DFT (r2SCAN) gives LuCoGa (Pnma) a cell volume V (Z = 4) of 196.6 Å³.
DFT (r2SCAN) gives Mg₉InAl₂ (P4/mmm) a cell volume V of 254.2 Å³, a number of formula units Z of 1 and a volume per atom of 21.18 Å³.
hybrid DFT (HSE06) gives Bi₃O₄Cl (P4/mmm) a unit cell volume of 139.7 Å³ and a number of atoms in the cell of 8.
DFT (r2SCAN) gives Ta2NbTiN4 (Pmm2) a unit-cell volume (8 atoms) of 84.33 Å³.
MACE-MPA-0 (machine-learned potential) predicts that ZrMoN₂ (R3̄m) has a unit-cell volume (hexagonal axes, 12 atoms) of 135.7 Å³ and a volume per atom of 11.31 Å³.
DFT (r2SCAN) gives Y₂Pd₁₂BiAs (I4/mmm) a unit cell volume of 537.4 Å³, a number of atoms in the cell of 32 and a volume per atom of 16.79 Å³.
DFT (r2SCAN) predicts that Co6BSn2 (Fm-3m) has a unit cell volume (Z = 4) of 421.4 Å³.
hybrid DFT (HSE06) gives CsSn₃BiSb₂ (Pnma) a unit-cell volume (Z = 4) of 1103 Å³.
DFT (r2SCAN) predicts that Hg₂SeTe (I4̄2d) has a cell volume V (16 atoms) of 520.4 Å³ and a volume per atom of 32.52 Å³.
DFT-PBEsol predicts that RbRhO2 (R-3m) has a unit cell volume (hexagonal axes, Z = 3) of 158.9 Å³.
DFT (r2SCAN) gives Sc₄O₅ (I4/m) a unit cell volume of 209.2 Å³ and a number of atoms in the cell of 18.
DFT-PBE gives pyrite-type AuSb₂ a volume of the unit cell of 312.0 Å³, a number of atoms in the cell of 12 and a volume per atom of 26.00 Å³.
SG4 predicts that CsTe (Pbam) has a unit cell volume of 343.5 Å³ and a number of atoms in the cell of 8.
hybrid DFT (HSE06) predicts that Fe₂O₃ (C2/m) has a volume of the unit cell of 220.4 Å³ and a number of atoms in the cell of 20.
DFT (r2SCAN) gives PtAl3 (Pmmn) a conventional cell volume of 123.9 Å³ and a number of formula units Z of 2.
DFT-PBE predicts that BaZrNi10 (P6/mmm) has a cell volume V (12 atoms) of 168.0 Å³.
DFT-PBEsol gives Zr₄Co (Ibam) a cell volume of 395.8 Å³, a number of formula units Z of 4 and a volume per atom of 19.79 Å³.
DFT-PBEsol predicts that Zr₂Ti₃C₄N (Immm) has a unit cell volume (Z = 2) of 218.8 Å³ and a volume per atom of 10.94 Å³.
PBE+D3(BJ) gives CuGaBr₄ (C2/m) a unit cell volume (Z = 2) of 298.2 Å³ and a volume per atom of 24.85 Å³.
DFT (r2SCAN) gives Y3CuGa2 (Pnma) a cell volume V (24 atoms) of 559.9 Å³.
DFT (LDA) predicts that IrRh (P4/mmm) has a volume of the unit cell of 27.10 Å³ and a number of atoms in the cell of 2.
hybrid DFT (HSE06) predicts that ZnBeTe₂ (I4̄2d) has a volume of the conventional unit cell of 407.0 Å³, a number of formula units Z of 4 and a volume per atom of 25.44 Å³.
GFN1-xTB (tight binding) gives InB₃N₃P (Amm2) a conventional cell volume (16 atoms) of 249.8 Å³.
DFT-PBEsol predicts that In₅AsSb₄ (R3̄m) has a unit cell volume (hexagonal axes) of 795.1 Å³ and a number of formula units Z of 3.